First-principles data

formula	symmetry	theory	result
Si2O3Cl2	R-3	r2SCAN+rVV10	volume of the conventional unit cell (hexagonal axes) 1617 Å³; number of formula units Z 12
Cu3Ir	Pm-3m	DFT (PBEsol)	volume of the unit cell 48.46 Å³; number of atoms in the cell 4
ZnHfO3	Pca21	r2SCAN meta-GGA	cell volume V 222.6 Å³; number of formula units Z 4
NaCaPdH6	F-43m	r2SCAN meta-GGA	cell volume V 367.2 Å³; number of formula units Z 4
Li3BiSe4	I-42m	r2SCAN meta-GGA	cell volume (Z = 2) 414.4 Å³
matlockite-type CaFCl	-	DFT (PBE)	cell volume (6 atoms) 107.0 Å³
HgMnTe2	P-3m1	r2SCAN meta-GGA	unit cell volume 117.0 Å³; number of formula units Z 1; volume per atom 29.26 Å³
CdGe6Te7	R3m	r2SCAN+rVV10	volume of the conventional unit cell (hexagonal axes) 1172 Å³; number of atoms in the cell 42